Simulation summary

formula, symmetry, case, method, result
cubic CsNiCl3, No. 221, -, DFT (PBE), ρ 4.07 g cm⁻³; energy above the lowest-energy combination of other phases 101 meV/atom; atomisation energy per atom 3.11 eV atom⁻¹
tetragonal UMn2P2, No. 139, -, r2SCAN meta-GGA, ρ 8.56 g cm⁻³; energy above the lowest-energy combination of other phases 73 meV/atom; atomisation energy per atom 4.54 eV atom⁻¹; density of states at the Fermi level 0.55 per eV per atom
rhombohedral Pr2NiSiO6, No. 148, -, r2SCAN meta-GGA, ρ 7.07 g cm⁻³; energy above the lowest-energy combination of other phases 63 meV/atom
ZrMnSiH, P4/nmm, no spin, DFT (PBE), ρ 6.03 g cm⁻³; atomisation energy per atom 4.75 eV atom⁻¹; density of states at the Fermi level 1.31 per eV per atom